Simulation summary

When Ba8MgSc3Nb4O24 [Pm-3m] is calculated with r2SCAN (remark: the magnetic order is undecided), the total magnetic moment per formula unit is 0.91 μB.
We ran r2SCAN+rVV10 on TlPbBrCl2 [Cmcm] and found that its total magnetic moment per formula unit is 0.00 μB.